Calculated properties

[PBEsol+SOC] rhombohedral FeScF6 in #148: calculated band gap = 1.42 eV